At the HSE06 level, Mo3As (Pm-3n) (on the lattice of Nb3As) (remark: doubtful; without LO-TO splitting) shows a highest-frequency Γ mode without LO–TO splitting of 198 cm⁻¹.
At the PBEsol level, LiSc2OsO6 (P21/c) (+1.5% biaxial strain in the (001) plane, other dimensions held) shows a maximum site-projected spin moment of 1.983 μ_B, a total energy per atom referenced to zero strain of 4.849 meV/atom and an average of the two in-plane principal stresses (tension taken as positive) of 5.297 GPa.
According to r2SCAN, Zn2Al5 (C2/c) has a density ρ of 3.95 g/cm^3.
According to r2SCAN, the (102) surface of Cu2HgSnTe4 (I-42m) has a work function φ of 5.11 eV.
According to PBEsol, YScCu (I4mm) (on the lattice of YScAg) (remark: doubtful: two programs disagree under PBEsol) has a ħω_p,c of 1.843 eV, a (ρλ)_ab of 12.12 10⁻¹⁶ Ω m² and a ρλ figure of merit for c-axis transport of 24.12 10⁻¹⁶ Ω m².
According to r2SCAN, Co2B (I4/mcm) has a Re ε_r at 633 nm wavelength of -1.2 and an ε″(633 nm) of 22.
At the r²SCAN+D3(BJ)-ATM+SOC level, ordered In0.2Sc0.2Ga0.2Al0.4N (Cm) (remark: doubtful: it includes the strain energy of another functional's geometry) shows an energy of mixing ΔE_mix (reference states: InGa2Al2N5 and InSc2Al2N5, both in space group Imm2) of 12.82 meV/atom.
At the HISS level, Y2Ni2CSi2 (C2/m) (at 1.5 GPa) shows a V/N of 15.1 Å³/atom.
According to HSE12s, H4NiO2F2 (C2/m) has a computed band-gap energy of 7.29 eV.
According to HSE06, a ZnB2O4(110) slab (C2/c) (outermost layer O, subsurface B, from the bulk band edges) has an E_vac − E_CBM of 2.15 eV.
According to Meep, on r²SCAN+rVV10 with the gap of HSE06, CuHg2AlTe4 (I-42m) has a wire-grid polarizer extinction ratio at 365 nm of 18.7 dB and a transmission of the wire grid at 365 nm of 71 %.
According to r²SCAN+rVV10, Pm-3m SrHg(110) on I41md NbP(101), fit 4 has a shortest interfacial contact distance of 2.57 Å and a contact potential difference V_CPD of -2.67 eV.
According to PET-OMat-S (machine-learned potential), B2 CoFe (+4.5% biaxial strain in the (110) plane, other dimensions held) has a total energy per atom referenced to zero strain of 56.03 meV/atom and an average of the two in-plane principal stresses (tension taken as positive) of 15.90 GPa.
At the r²SCAN + SOC level, mobile holes (h⁺) in ordered Cd0.5Zn0.5Te0.5Se0.5 (R3m) shows a Seebeck coefficient α for a doping density of 1e+18/cm³ at 900 K of 590 μV/K, a Seebeck coefficient α for a doping density of 1e+19/cm³ at 900 K of 402 μV/K, a Seebeck coefficient α for a doping density of 1e+20/cm³ at 900 K of 224 μV/K and a Seebeck coefficient α for a doping density of 1e+21/cm³ at 900 K of 89 μV/K.
At the PET-OMAD-S (machine-learned potential) level, Pb4CdSe5 (R-3m) shows a frequency of the lowest Γ-point optical mode (negative values denote imaginary frequencies) of 32.32 cm⁻¹, a lattice thermal conductivity at 300 K, averaged over x, y and z of 1.005 W/m·K, a κ_lat ⊥ c at 300 K of 0.963 W/m·K, a lattice thermal conductivity in the c direction at 300 K of 1.088 W/m·K and an average lattice thermal conductivity of the isotopically pure crystal at 300 K of 1.006 W/m·K.
According to r2SCAN, calcite CaCO3 has a computed band-gap energy of 5.80 eV.
According to r2SCAN, Na3WO4F (Pnma) has an a-axis hole mass m_h,a of 1.9 m₀ and a hole effective mass along the c axis of 41 m₀.
At the r2SCAN level, Er2Ni2Al (Immm) shows a reflectance at a wavelength of 450 nm of 51 %, a reflectance at a wavelength of 550 nm of 54 %, a reflectance at a wavelength of 633 nm of 57 % and a reflectance at a wavelength of 650 nm of 57 %.
At the r²SCAN+U level, LiFeGe2O6 (C2/c) shows a mean net atomic charge of Li from Bader analysis of 0.92 e, a mean net atomic charge of Fe from Bader analysis of 1.98 e, a mean net atomic charge of Ge from Bader analysis of 2.47 e and a mean net atomic charge of O from Bader analysis of -1.31 e.
At the r²SCAN+rVV10 level, a PdTe2O5(100) slab (C2/c) (outermost layer Te, subsurface 2 O, from the bulk band edges) shows a surface ionization potential (IP) of 4.82 eV.
At the r²SCAN+U level, Sr2Mn2SnO8 (C2/m) (at 600 K) shows a heat-carrier mean free path (median) of 27 nm, a median phonon group velocity (heat-carrying modes) of 3.2 km s⁻¹ and a median heat-carrier lifetime of 7.3 ps.
At the r²SCAN+U+rVV10 level, MnSnGeCl6 (P-31c) shows an energy above the hull (EAH) of 52 meV/atom, a density ρ of 3.28 g/cm^3 and a heat of formation with spin-orbit effects included of -1.166 eV/atom.
According to r²SCAN+rVV10, C18H17NO3S (P-1) has a nearest-neighbour bond length d(H–N) of 1.03 Å, a nearest-neighbour bond length d(C–H) of 1.08 Å, a nearest-neighbour bond length d(C–O) of 1.24 Å, a shortest C–C bond length of 1.36 Å, a nearest-neighbour bond length d(C–N) of 1.38 Å and a nearest-neighbour bond length d(C–S) of 1.75 Å.
At the HSE06 level, Al4BNP4 (R3m) shows a computed band-gap energy of 1.29 eV.